DFT results

Crystal, Space group, Case, Method, Remark, Result
orthorhombic Yb3Zn11, Immm, -, r2SCAN, -, interband ε2 (0.5 eV) 101; interband ε2 (0.75 eV) 78; interband ε2 (1 eV) 51; interband ε2 (1.25 eV) 40; interband ε2 (1.5 eV) 32; interband ε2 (2 eV) 19
orthorhombic Ti2IBrCl2, Pmn21, -, r2SCAN+U+rVV10, -, electron mass within layers 5.5 m_e; electron density of states mass 7.9 m_e; effective density of conduction states at 300 K 5.5e+20 per cm³; distance to the next conduction band of its spin 0.00 eV; hole mass 10 m_e; hole mass within layers 7.0 m_e
rhombohedral Sc2Se3 (scandium sesquiselenide), R-3, -, HSE06 + SOC, -, undoped conductivity over relaxation time (900 K) 0.00037 ×10¹⁸ per Ω m s
RbHoSe2(0001) (R-3m)/ZrO2(101) (P42/nmc) heterojunction, -, -, r2SCAN+rVV10 with HSE06 band edges, 4f levels left out, valence offset (film less substrate) 5.31 eV; conduction offset (film less substrate) 2.18 eV
orthorhombic YRhSi2, Cmcm, -, r2SCAN, -, permittivity at 633 nm (ε1) -0.93; permittivity at 633 nm (ε2) 13
triclinic Sr16V12O39, P1, -, r2SCAN+U, -, electron mass (at 8° from the normal to the ac plane) 0.26 m_e; electron mass (along a) 1.9 m_e
tetragonal CaTi2Ir3, P4/mmm, -, r2SCAN, "metallic, and in good metals electrons carry most of the heat", bulk over shear modulus 2.02; longitudinal sound speed 4.64 km/s; transverse sound speed 2.53 km/s; mean sound speed 2.83 km/s; Debye temperature 330 K; minimum lattice thermal conductivity 0.83 W/(m K)
orthorhombic ScCoH3(100) slab, Cmcm, film 3.4 angstroms in thickness, PBEsol, -, largest spin moment on one atom 0.770 μB
La2GaAlO6, C2/m, at 600 K, r2SCAN, -, frequency below which heat is carried in 100 nm grains (50%) 123 cm-1; frequency below which heat is carried in 100 nm grains (90%) 512 cm-1
monoclinic Sr2YSbO6, P21/c, positive charge carriers (holes), r2SCAN + SOC, "The holes are so heavy that they may hop rather than move in bands, which the calculation assumes", highest power factor over relaxation time (300 K) 15 ×10¹⁰ W/(m K² s); highest power factor over relaxation time (900 K) 21 ×10¹⁰ W/(m K² s)
rhombohedral HgPtO2, R-3m, -, r2SCAN, -, field gradient Vzz (O) -7.34 ×10²¹ V/m²; field gradient's asymmetry (O) 0.00; quadrupole coupling size (O) 4.54 MHz; highest NQR line (O) 1.36 MHz
orthorhombic BaNi2P4, -, -, r2SCAN, -, rms displacement along one axis at 0 K (Ba) 0.039 Å; rms displacement along one axis at 0 K (Ni) 0.042 Å; rms displacement along one axis at 0 K (P) 0.047 Å